## Ba$_2$InO$_6$Sb (Fm-3m), nitrogen atom occupying an oxygen lattice site
HSE06 results
(+/0) CTL above the VBM: 1.22 eV
(+/0) CTL below the CBM: 1.40 eV
(0/−) CTL above the VBM: 2.27 eV
(0/−) CTL below the CBM: 0.35 eV

## BiRuSe (P2$_1$/c), missing bismuth atom
r2SCAN with HSE06 band edges results
(0/−) CTL above the VBM: 0.65 eV
(0/−) CTL below the CBM: 0.29 eV

## α-quartz O$_2$Si (P3$_2$21), sulfur-arsenic pair ($\mathrm{S_{O}}$–$\mathrm{As_{Si}}$)
PBE0 results
(+/0) CTL above the VBM: 4.68 eV
(0/−) CTL above the VBM: 4.69 eV

## AsCsSe$_2$ (Pbca), antisite arsenic on the selenium sublattice, on the 8c site with fractional coordinates (0.02, 0.63, 0.72)
HSE06 results
(+/0) CTL above the VBM: 0.43 eV
(+/0) CTL below the CBM: 1.57 eV
(0/−) CTL above the VBM: 0.90 eV
(0/−) CTL below the CBM: 1.10 eV

## stannite Cu2HgGeS4 (I-42m), Hg on Cu's site
r2SCAN with HSE06 band edges results
remark: further charges may be stable
(+/0) CTL above the VBM: 1.08 eV
(+/0) CTL below the CBM: 0.01 eV

## α-N$_4$Si$_3$, boron atom occupying a nitrogen lattice site, 2a position with (x, y, z) = (0, 0, 0.29)
DD-RSH-CAM results
(2+/+) CTL above the VBM: 0.61 eV
(2+/+) CTL below the CBM: 6.69 eV
(+/0) CTL above the VBM: 1.19 eV
(+/0) CTL below the CBM: 6.11 eV
(0/−) CTL above the VBM: 4.70 eV
(0/−) CTL below the CBM: 2.59 eV

## Li$_8$N$_2$Se (I4$_1$md), interstitial lithium
r2SCAN with HSE06 band edges results
(+/0) CTL above the VBM: 2.99 eV
(+/0) CTL below the CBM: 0.01 eV

## Hf$_3$O$_{12}$Y$_4$ (P-1), interstitial hafnium
DD-RSH-CAM results
(4+/2+) CTL above the VBM: 5.35 eV
(4+/2+) CTL below the CBM: 2.02 eV
(2+/+) CTL above the VBM: 5.82 eV
(2+/+) CTL below the CBM: 1.55 eV

## NaBr·2H$_2$O (P2$_1$/c), missing oxygen atom, at (0.21, 0.69, 0.83) on a 4e lattice site
DD-RSH-CAM results
remark: further charges may be stable
(2+/0) CTL above the VBM: 2.66 eV
(2+/0) CTL below the CBM: 5.55 eV

## monoclinic O$_2$Zr, vacancy-chlorine pair ($\mathrm{v_{O}}$–$\mathrm{Cl_{O}}$)
HSE06 results
remark: Cl_O–v_O(+5) may not be converged
(5+/3+) CTL above the VBM: 0.22 eV
(5+/3+) CTL below the CBM: 4.98 eV

## BaO$_2$Zn (P3$_1$21), manganese atom occupying a zinc lattice site
r2SCAN with HSE06 band edges results
(3+/2+) CTL above the VBM: 0.95 eV
(3+/2+) CTL below the CBM: 2.99 eV
(2+/+) CTL above the VBM: 1.34 eV
(2+/+) CTL below the CBM: 2.60 eV
(+/0) CTL above the VBM: 2.18 eV
(+/0) CTL below the CBM: 1.76 eV

## HfO2 (Pca21), Lu on Hf's site
r2SCAN results
remark: the host may rearrange around Lu_Hf(+1)
(+/0) CTL above the VBM: -0.11 eV

## BaMg2Sb2 (P-3m1), interstitial Sb
r2SCAN+rVV10 with HSE06 band edges results
(3+/2+) CTL above the VBM: 0.19 eV
(3+/2+) CTL below the CBM: 1.17 eV
(2+/+) CTL above the VBM: 0.42 eV
(2+/+) CTL below the CBM: 0.94 eV

## CaGeMg (Pnma), missing calcium atom
HSE06 results
(0/−) CTL above the VBM: 0.00 eV
(0/−) CTL below the CBM: 0.29 eV
(−/2−) CTL above the VBM: 0.02 eV
(−/2−) CTL below the CBM: 0.27 eV

## post-aragonite BaCO$_3$, fluorine atom occupying an oxygen lattice site, at (0.25, 0.55, 0.63) on a 4e lattice site
r2SCAN with HSE06 band edges results
remark: further charges may be stable
(+/0) CTL above the VBM: 3.50 eV
(+/0) CTL below the CBM: 2.98 eV
(0/−) CTL above the VBM: 3.67 eV
(0/−) CTL below the CBM: 2.81 eV

## Ba$_2$LaO$_6$Ta (P2$_1$/c), antisite lanthanum on the tantalum sublattice
HSE06 results
(0/2−) CTL above the VBM: 1.41 eV
(0/2−) CTL below the CBM: 3.68 eV